Calculated properties

Ge1 Se1 in Imm2, no. 44; r2SCAN+rVV10; average Ge Bader charge: 0.70 e; average Se Bader charge: -0.70 e
Sn1 Ti3 in Pmmn, no. 59; r2SCAN; average Ti Bader charge: 0.56 e; average Sn Bader charge: -1.68 e
Au1 Nb3 Ti3 in P-1, no. 2; r2SCAN; average Ti Bader charge: 0.91 e; average Nb Bader charge: -0.29 e; average Au Bader charge: -1.87 e
Ca1 Ge1 Ir1 in P4/nmm, no. 129; r2SCAN; average Ca Bader charge: 1.34 e; average Ir Bader charge: -0.95 e; average Ge Bader charge: -0.39 e
Ir5 Pd1 Ti6 in C2/m, no. 12; r2SCAN; average Ti Bader charge: 1.48 e; average Ir Bader charge: -1.58 e; average Pd Bader charge: -1.03 e
Cl6 Np1 Rb1 Sr1 in P-31c, no. 163; r2SCAN+U; average Rb Bader charge: 0.89 e; average Sr Bader charge: 1.64 e; average Np Bader charge: 2.12 e; average Cl Bader charge: -0.78 e
Ag3Te2Se4 in C2/m; r2SCAN+rVV10; average Ag Bader charge: 0.38 e; average Te Bader charge: 0.36 e; average Se Bader charge: -0.47 e
CoSeO4·H2O in C2/c, no. 15; r2SCAN+U; average Co Bader charge: 1.49 e; average H Bader charge: 0.65 e; average Se Bader charge: 2.99 e; average O Bader charge: -1.16 e
Ag1 In3 Y2 in P3m1, no. 156; r2SCAN; average Y Bader charge: 1.58 e; average Ag Bader charge: -1.02 e; average In Bader charge: -0.72 e
Pd2 Sc3 in P4/mbm, no. 127; r2SCAN; average Sc Bader charge: 1.37 e; average Pd Bader charge: -2.06 e
Ba2 In1 O6 Pd1 in Fm-3m, no. 225; r2SCAN; average Ba Bader charge: 1.59 e; average Pd Bader charge: 1.63 e; average In Bader charge: 2.02 e; average O Bader charge: -1.14 e
Bi1 In1 O3 in Pcca, no. 54; r2SCAN; average Bi Bader charge: 1.93 e; average In Bader charge: 1.90 e; average O Bader charge: -1.28 e
Pd2 Sn4 Y1 in Pnma, no. 62; r2SCAN; average Y Bader charge: 1.64 e; average Pd Bader charge: -0.90 e; average Sn Bader charge: 0.04 e
Cl8 Fr1 Ga3 in C2/m, no. 12; r2SCAN+rVV10; average Fr Bader charge: 0.91 e; average Ga Bader charge: 1.37 e; average Cl Bader charge: -0.63 e
KSrPuBr6 in P-31c; r2SCAN+U; average K Bader charge: 0.87 e; average Sr Bader charge: 1.60 e; average Pu Bader charge: 1.96 e; average Br Bader charge: -0.74 e
In4 Sc5 in P63/mcm, no. 193; r2SCAN; average Sc Bader charge: 1.35 e; average In Bader charge: -1.68 e
Cs2Mo4O13 in P-1; r2SCAN; average Cs Bader charge: 0.93 e; average Mo Bader charge: 2.77 e; average O Bader charge: -0.99 e
Bi2 Ce1 S6 Tl3 in C2/m, no. 12; r2SCAN+rVV10; average Tl Bader charge: 0.60 e; average Ce Bader charge: 1.86 e; average Bi Bader charge: 1.36 e; average S Bader charge: -1.06 e
Ag2 Sn1 Te3 in Fdd2, no. 43; r2SCAN+rVV10; average Ag Bader charge: 0.13 e; average Sn Bader charge: 0.78 e; average Te Bader charge: -0.35 e
Sr2MgHfS5 in Cmc21; r2SCAN; average Sr Bader charge: 1.55 e; average Mg Bader charge: 1.68 e; average Hf Bader charge: 2.28 e; average S Bader charge: -1.41 e
Ca6 Mg2 Rh1 in Fm-3m, no. 225; r2SCAN; average Mg Bader charge: -1.58 e; average Rh Bader charge: -2.72 e
BaSrMgS3 in Pnma; r2SCAN+rVV10; average Ba Bader charge: 1.45 e; average Sr Bader charge: 1.55 e; average Mg Bader charge: 1.66 e; average S Bader charge: -1.55 e
Mn2 Pd9 Te1 in P4/mmm, no. 123; r2SCAN; average Mn Bader charge: 0.97 e; average Pd Bader charge: -0.25 e; average Te Bader charge: 0.35 e
As2 Cu1 F8 in C2/m, no. 12; r2SCAN+U+rVV10; average Cu Bader charge: 1.45 e; average As Bader charge: 2.11 e; average F Bader charge: -0.71 e